tetragonal Na3LiZn2Si2S8 in P-4, no. 81 by r2SCAN meta-GGA → strain ε of the best symmetry-retaining coincidence lattice with InP(001) 2.8 %, misfit strain for the best simple symmetry-preserving match to InP(001) 2.8 %, misfit strain for the best simple lattice match to InP(001) 2.8 %